{"formula": "PrOs2", "sg": "Fd-3m", "xc": "r2SCAN meta-GGA", "unit cell volume (Z = 8) [Å³]": 455.5}
{"formula": "RbAgI3", "sg": "Cmc21", "xc": "r2SCAN+rVV10", "unit cell volume [Å³]": 892.8, "number of atoms in the cell": 20, "volume per atom [Å³]": 44.64}
{"formula": "BeCaO2", "sg": "I-42d", "xc": "DFT (PBEsol)", "unit cell volume [Å³]": 161.0, "number of formula units Z": 4}
{"formula": "WMo3", "sg": "Cmmm", "xc": "EAM (force field)", "unit cell volume (8 atoms) [Å³]": 125.8}
{"formula": "MgSc2In", "sg": "Pmmm", "xc": "MS2", "unit cell volume [Å³]": 89.57, "number of atoms in the cell": 4}
{"formula": "MgCrFe2B4", "sg": "Pmmm", "xc": "r2SCAN meta-GGA", "unit cell volume [Å³]": 72.72, "number of formula units Z": 1}
{"formula": "Sc2MoN", "sg": "R-3m", "xc": "r2SCAN meta-GGA", "unit cell volume (hexagonal axes, Z = 3) [Å³]": 182.0}
{"formula": "Ta2W3Ti2", "sg": "R-3m", "xc": "DFT (PBEsol)", "unit cell volume (hexagonal axes, Z = 3) [Å³]": 339.4, "volume per atom [Å³]": 16.16}
{"formula": "TiMo3", "sg": "Cmmm", "xc": "r2SCAN meta-GGA", "unit cell volume (Z = 2) [Å³]": 125.8}
{"formula": "CaHfO3", "sg": "R3c", "xc": "MACE-MPA-0 (machine-learned potential)", "unit cell volume (hexagonal axes, Z = 6) [Å³]": 398.3}
{"formula": "NbNi6Ge6", "sg": "P6/mmm", "xc": "MACE-MPA-0 (machine-learned potential)", "unit cell volume (13 atoms) [Å³]": 175.0}
{"formula": "C12H8Br2N2O2", "sg": "P21/c", "xc": "r2SCAN+rVV10", "unit cell volume (52 atoms) [Å³]": 587.6}
{"formula": "Tm3InN", "sg": "Pm-3m", "xc": "r2SCAN meta-GGA", "unit cell volume (Z = 1) [Å³]": 103.8, "volume per atom [Å³]": 20.77}
{"formula": "HfSnO4", "sg": "F-43m", "xc": "MACE-MPA-0 (machine-learned potential)", "unit cell volume [Å³]": 722.6, "number of formula units Z": 4}
{"formula": "hcp Ag", "sg": "P63/mmc", "xc": "r2SCAN+rVV10", "unit cell volume (2 atoms) [Å³]": 33.94, "volume per atom [Å³]": 16.97}
{"formula": "Zr2CoNiSi2", "sg": "R-3m", "xc": "HSE06 hybrid DFT", "unit cell volume (hexagonal axes, 18 atoms) [Å³]": 297.3, "volume per atom [Å³]": 16.52}
{"formula": "SnBi4S7", "sg": "P-3m1", "xc": "rVV10", "unit cell volume [Å³]": 319.3, "number of formula units Z": 1, "volume per atom [Å³]": 26.61}
{"formula": "CdGeSTe", "sg": "R3m", "xc": "PET-OMat-S (machine-learned potential)", "unit cell volume (hexagonal axes, 12 atoms) [Å³]": 303.6}
{"formula": "In3GaTe4", "sg": "I-42m", "xc": "DFT (PBEsol)", "unit cell volume [Å³]": 473.0, "number of atoms in the cell": 16}
{"formula": "MgMoPd6", "sg": "P4/mmm", "xc": "r2SCAN meta-GGA", "unit cell volume (8 atoms) [Å³]": 119.9}
{"formula": "CsHTe", "sg": "P2_1/m", "xc": "r2SCAN+D3(BJ)-ATM", "unit cell volume [Å³]": 232.3, "number of atoms in the cell": 6, "volume per atom [Å³]": 38.72}
{"formula": "RbZnInAs2", "sg": "C2/m", "xc": "r2SCAN meta-GGA", "unit cell volume [Å³]": 584.9, "number of formula units Z": 4, "volume per atom [Å³]": 29.24}
{"formula": "CdSO3", "sg": "R-3", "xc": "r2SCAN meta-GGA", "unit cell volume (hexagonal axes, 90 atoms) [Å³]": 1284}
{"formula": "IrPtSi2", "sg": "Pmc2_1", "xc": "vdW-DF-cx", "unit cell volume [Å³]": 118.0, "number of atoms in the cell": 8, "volume per atom [Å³]": 14.75}
{"formula": "Ga7P2As5", "sg": "R3m", "xc": "GFN1-xTB (tight binding)", "unit cell volume (hexagonal axes, 42 atoms) [Å³]": 988.4, "volume per atom [Å³]": 23.53}
{"formula": "MgAl2O4 spinel", "sg": "Fd-3m", "xc": "DFT (PBE)", "unit cell volume (Z = 8) [Å³]": 544.5, "volume per atom [Å³]": 9.723}
{"formula": "O", "sg": "P4_2/mnm", "xc": "HSE06+D3", "unit cell volume [Å³]": 76.38, "number of atoms in the cell": 4}
{"formula": "RbBiTi2O6", "sg": "P4/mmm", "xc": "r2SCAN+rVV10", "unit cell volume [Å³]": 152.5, "number of atoms in the cell": 10}
{"formula": "KAu2Bi", "sg": "Cmcm", "xc": "r2SCAN+rVV10", "unit cell volume [Å³]": 473.6, "number of atoms in the cell": 16}
{"formula": "SiP", "sg": "R-3m", "xc": "r2SCAN+D3(BJ)", "unit cell volume (hexagonal axes) [Å³]": 243.0, "number of formula units Z": 6}
{"formula": "Ta5W4Zn", "sg": "P4/mmm", "xc": "DFT (PBEsol)", "unit cell volume (Z = 1) [Å³]": 163.7}
{"formula": "Ba3Sr2Ca", "sg": "Pm", "xc": "r2SCAN meta-GGA", "unit cell volume [Å³]": 352.7, "number of formula units Z": 1, "volume per atom [Å³]": 58.79}